Calculated properties

Co4Ga3InLa2 [P-4m2, No. 115] by DFT (PBEsol) => volume of the unit cell (10 atoms) 172.7 Å³, volume per atom 17.27 Å³
WNb [P21/m] by r2SCAN+SOC => volume of the unit cell 67.10 Å³, number of atoms in the cell 4